r2SCAN shifted to the HSE06 gap with spin–orbit coupling predicts that O7 P2 Pb1 Zn1 (P2_1/c, No. 14) has an onset of direct absorption at 1 per μm of 5.42 eV, a calculated onset above band gap of 0.07 eV, an onset of direct absorption at 10 per μm of 5.71 eV, a direct absorption at 589 nm of 0.00 per μm and an efficiency of an ideal solar cell 0.5 μm thick by direct absorption of 0.0 %.

DFT (r2SCAN) gives Ir7 Mg1 (Fm-3m, No. 225) a bulk modulus of 323 GPa.

r2SCAN+SOC gives C1 Nb1 Ta3 (110) (C2/m, No. 12) (6.3-Å-thick slab) (remark: doubtful: it includes the strain energy of another functional's geometry) a surface energy of 3.29 J/m².

DFT (r2SCAN) predicts that Li2 O5 Si2 (Pbcn, No. 60) has a highest polar longitudinal frequency of 1272 cm-1.

DFT (r2SCAN) gives Al2 Cu2 Pd1 Pt1 Zr2 (P-4m2, No. 115) a mean interband ε2 from 800 to 2500 nm of 26.

r2SCAN with HSE06 band edges predicts that the point defect Mg(Sc) in orthorhombic Sr2ScGaO5 (growth conditions giving the lowest defect formation energy) (remark: further charges may be stable) has a formation energy with Fermi level at valence band top (charge +1) of 1.06 eV and a formation energy with Fermi level at valence band top (charge -1) of 1.90 eV.

hybrid DFT (HSE06) gives GeCl4 (P21/c) a calculated least direct gap of 5.67 eV and a calculated band gap with spin-orbit coupling of 5.62 eV.

r2SCAN+rVV10 with HSE06 band edges gives vanadium incorporated on the Ni sublattice in O1-NiO2 (P-3m1, No. 164) (in equilibrium with the competing phases the host would decompose into) (remark: further charges may be stable) a formation energy with Fermi level at valence band top (charge +1) of 0.19 eV and a formation energy with Fermi level at valence band top (charge 0) of 1.82 eV.

r2SCAN+rVV10 predicts that CuInS2(110) covered by rhombohedral LaAlO3(10-14) has a work of separation of 1.36 J/m², a shortest distance across of 2.18 Å and an interface dipole of -1.01 eV.

r2SCAN+rVV10 with HSE06 band edges predicts that a HfRu(110) contact on ilmenite-type CaSnO3(10-14) (remark: this method failed a lab check: a barrier's change between two metals on one substrate) has an electron barrier of 0.24 eV and a hole barrier of 4.57 eV.

DFT (r2SCAN) predicts that Hg (Cmmm) has an electrons per atom (filled shells, Hg 5d) of 10 and a band centre from the Fermi level (filled shells, Hg 5d) of -7.16 eV.

DFT (r2SCAN) gives Nb2 Pd1 Pt3 (Pmm2, No. 25) (remark: metallic, and in good metals electrons carry most of the heat) a bulk over shear modulus of 2.41, a longitudinal sound speed of 5.02 km/s, a transverse sound speed of 2.60 km/s, a mean sound speed of 2.91 km/s, a Debye temperature of 345 K and a minimum lattice thermal conductivity of 0.90 W/(m K).